First-principles data

We ran r²SCAN+U on Co11VO16 (No. 166) and found that its total magnetic moment is 0.00 μB/formula unit.
We ran r2SCAN on sodium aluminum hydroxycarbonate (No. 74) and found that its total magnetic moment is 0.00 μB/formula unit.
When ZrCl2F (No. 63) is calculated with r²SCAN+rVV10, the total magnetic moment is 0.00 μB/formula unit.
We ran PBE on potassium hexafluoromolybdate(III) (No. 225) and found that its total magnetic moment is 3.0 μB/formula unit.
We ran r2SCAN on Hf3Se (R3m) and found that its total magnetic moment is 0.00 μB/formula unit.
We ran r2SCAN on TaMoMn4Al2 (P4/mmm) and found that its total magnetic moment is 10.31 μB/formula unit.
We ran PBE on Heusler Ni2MnSn and found that its total magnetic moment is 4.08 μB/formula unit.
When HfMoSi (No. 62) is calculated with r2SCAN, the total magnetic moment is 0.00 μB/formula unit.
When CoPdCu (No. 156) is calculated with PW91 (remark: another spin order may be lower), the total magnetic moment is 1.97 μB/formula unit.
We ran r²SCAN+rVV10 on LuAuO2 (No. 194) and found that its total magnetic moment is 0.00 μB/formula unit.
We ran r²SCAN+rVV10 on AgCd2GaSe2S2 (No. 8) and found that its total magnetic moment is 0.00 μB/formula unit.
We ran r2SCAN on orthorhombic ZnSiN2 (Pna21) and found that its total magnetic moment is 0.00 μB/formula unit.